DFT results

formula	space group	theory	remark	result
TiW	Cmmm	PET-MAD-S 1.6 (machine-learned potential)	-	unit cell volume (4 atoms) 64.48 Å³; volume per atom 16.12 Å³
MnTi2B6	R-3m	r²SCAN+rVV10	doubtful	unit cell volume (hexagonal axes) 225.8 Å³; number of formula units Z 3
ordered Ge0.1Si0.9	R3m	SevenNet-0 (machine-learned potential)	-	unit cell volume (hexagonal axes, 30 atoms) 620.5 Å³
Ni4SeTe3	R3m	PET-OMat-S (machine-learned potential)	-	unit cell volume (hexagonal axes) 524.6 Å³; number of formula units Z 3
AgIn3As2Se2	P-4m2	PET-OMAD-S (machine-learned potential)	-	unit cell volume 222.5 Å³; number of atoms in the cell 8
HfZr2TiO8	P-42m	r2SCAN	-	unit cell volume 130.1 Å³; number of formula units Z 1
PtGe2	Fm-3m	r2SCAN	-	unit cell volume (12 atoms) 217.6 Å³
CuCoSb6	Pmn2_1	LDA	-	unit cell volume 366.3 Å³; number of formula units Z 2